Simulation summary

r²SCAN predicts that KLi6BiO6 (R-3m) has a strongest infrared line of 500 cm-1, a strongest infrared line's intensity of 3706 km/mol, a total infrared intensity of 6936 km/mol and a highest polar longitudinal frequency of 679 cm-1. r²SCAN gives Sc4CoNi2Pd (R-3m) a plasma frequency of 2.73 eV, a rms Fermi velocity of 3.10 ×10⁵ m/s, a resistivity times mean free path of 22.5 ×10⁻¹⁶ Ω m², a lowest plasma frequency of 1.92 eV, a highest plasma frequency of 3.05 eV and a resistivity times mean free path along best axis of 18.7 ×10⁻¹⁶ Ω m². r²SCAN predicts that titanium digermanide (I4/mmm) has a lowest optical phonon at the zone centre (negative if imaginary) of 125.5 cm⁻¹. r²SCAN gives Pd7B3 (P63mc) a colour CIELAB (L*) of 77, a colour CIELAB (a*) of 0.00 and a colour CIELAB (C*) of 5. r²SCAN predicts that Sc2Rh4InGa (P4/mmm) has a unscreened plasma energy of free electrons of 3.02 eV, a lowest plasmon of 13.61 eV, a plasmonic quality −ε1/ε2 at 633 nm of 0.16, a sunlight absorbed by an opaque piece of 46 %, a daylight through a 10 nm film of 35 % and a width of hyperbolic range of 0.00 eV. r2SCAN shifted to the HSE06 gap predicts that lanthanum aluminum oxide (P-1) has an onset of direct absorption at 1 per μm of 6.44 eV, a calculated onset above band gap of 0.44 eV, an onset of direct absorption at 10 per μm of 6.89 eV, a direct absorption at 589 nm of 0.00 per μm and an efficiency of an ideal solar cell 0.5 μm thick by direct absorption of 0.0 %. r2SCAN+SOC predicts that p-type conduction in tugtupite (Na4BeAlSi4O12Cl) (remark: The holes are so heavy that they may hop rather than move in bands, which the calculation assumes) has a Seebeck coefficient at 600 K (doping 1e+18 per cm³) of 815 μV/K, a Seebeck coefficient at 600 K (doping 1e+19 per cm³) of 616 μV/K, a Seebeck coefficient at 600 K (doping 1e+20 per cm³) of 418 μV/K and a Seebeck coefficient at 600 K (doping 1e+21 per cm³) of 216 μV/K. r²SCAN gives Ni2Pd4As3 (Amm2) an electrons per atom (filled shells, Ni 3d) of 8.9, a band centre from the Fermi level (filled shells, Ni 3d) of -2.26 eV, an electrons per atom (filled shells, Pd 4d) of 9.2, a band centre from the Fermi level (filled shells, Pd 4d) of -3.45 eV, an electrons per atom (filled shells, As 4s) of 1.6 and a band centre from the Fermi level (filled shells, As 4s) of -12.38 eV. r2SCAN+SOC gives conduction-band electrons in Ca2P2Se6 (P2_1/c) a Seebeck coefficient at 300 K (doping 1e+18 per cm³) of -611 μV/K, a Seebeck coefficient at 300 K (doping 1e+19 per cm³) of -413 μV/K, a Seebeck coefficient at 300 K (doping 1e+20 per cm³) of -226 μV/K and a Seebeck coefficient at 300 K (doping 1e+21 per cm³) of -89 μV/K. HSE gives a missing magnesium atom in Li2MgBr4 (Cmmm) a transition level above valence band (+2/+1) of 0.65 eV and a transition level below conduction band (+2/+1) of 5.15 eV. r²SCAN gives LiNiBe4 (F-43m) a net magnetic moment of 0.00 μB/atom. r²SCAN predicts that VCu3Au4 (Pmma) has a states at the Fermi level of 0.33 per eV per atom. r2SCAN+rVV10 shifted to the HSE06 gap gives Na3Bi2PuTe6 (C2/m) a calculated onset above band gap of 0.11 eV, an onset of direct absorption at 10 per μm of 3.06 eV, a direct absorption at 589 nm of 0.14 per μm and an efficiency of an ideal solar cell 0.5 μm thick by direct absorption of 15.4 %. r2SCAN+rVV10 predicts that CaNdInBr6 (P-31c) has an electron mass (in the ab plane) of 1.8 m_e and an electron mass (along c) of 1.2 m_e. r²SCAN predicts that Cu6Zn2Al (Immm) has a net magnetic moment of 0.00 μB/atom. r²SCAN predicts that VRuIr6 (P4/mmm) has a phonon-limited resistivity at 300 K of 13.8 μΩ cm.